First-principles data

We ran r²SCAN on tetragonal Ni2La5Te (I4/mcm, No. 140) and found that its average La Bader charge is 0.97 e, its average Ni Bader charge is -1.66 e and its average Te Bader charge is -1.51 e.
We ran r2SCAN+rVV10 on tetragonal CdK2CsBr5 (I4/mcm, No. 140) and found that its splitting of the top two valence bands is 0.07 eV.